First-principles data

When rock-salt BaTe (Fm-3m) is calculated with r2SCAN+rVV10, the vibrational free energy (50 K) is 13 meV/atom, the vibrational free energy (100 K) is 4 meV/atom, the vibrational free energy (200 K) is -29 meV/atom, the vibrational free energy (298 K) is -75 meV/atom, the vibrational free energy (600 K) is -261 meV/atom and the vibrational free energy (1000 K) is -567 meV/atom. We ran r2SCAN meta-GGA on GeIrTe (P2<sub>1</sub>/c, No. 14) and found that its rms displacement at 298 K (Ge, a) is 0.066 Å, its rms displacement at 298 K (Ge, b) is 0.064 Å, its rms displacement at 298 K (Ge, c) is 0.064 Å, its rms displacement at 298 K (Ir, a) is 0.056 Å, its rms displacement at 298 K (Ir, b) is 0.054 Å and its rms displacement at 298 K (Ir, c) is 0.055 Å. When Eu<sub>3</sub>Sc<sub>2</sub>O<sub>7</sub> (Cmc2<sub>1</sub>, No. 36) is calculated with r2SCAN meta-GGA, the volume is 13.6 Å³/atom. When Rb<sub>2</sub>AuH<sub>5</sub> (I4mm, No. 107) (biaxially strained by +3.6% in the (001) plane) is calculated with G0W0+BSE, the binding energy of the lowest direct exciton is 1.493 eV and the energy of the lowest bright exciton is 3.059 eV.